Computed values

- Ca2FeO2F2 [I4/mmm, No. 139]: LDA+U (remark: another spin order may be lower) magnetic moment per formula unit 3.99 μB
- Sr3NbV2O9 [P1, No. 1]: PBE+U (remark: another spin order may be lower) magnetic moment per formula unit 3.0 μB